We ran r2SCAN meta-GGA on monoclinic CaGe3Se4 (space group Pm) and found that its main component Vzz of the EFG tensor at Ca is 1.14 ×10²¹ V/m², its electric field gradient asymmetry η at the calcium nucleus is 0.82, its unsigned quadrupole coupling constant (QCC) of Ca is 1.13 MHz and its highest zero-field quadrupole resonance frequency of the Ca nuclei is 0.224 MHz.